First-principles data

strontium phosphide (Sr<sub>3</sub>P<sub>14</sub>) (P2<sub>1</sub>/c), electrons in the conduction band / HSE06 + SOC / peak τ-scaled power factor σS²/τ at room temperature 19 ×10¹⁰ W/(m K² s) / peak τ-scaled power factor σS²/τ at 600 K 33 ×10¹⁰ W/(m K² s) / peak τ-scaled power factor σS²/τ at 900 K 39 ×10¹⁰ W/(m K² s)
calcium molybdenum oxide (CaMo<sub>5</sub>O<sub>8</sub>) (P2<sub>1</sub>/c) / r²SCAN+U / average Bader volume of Ca 13.7 Å³ / average Bader volume of Mo 12.5 Å³ / average Bader volume of O 12.6 Å³
amorphous Si51Y42Sc7 oxynitride with 27% N / r2SCAN (remark: a learned potential made the glass) / formation energy -2.802 eV atom⁻¹
Pt-In-Ga compound Pt<sub>5</sub>InGa (P4/mmm) / AM05 / N(E) within ~0.2 eV of E<sub>F</sub> 0.709 states/eV per atom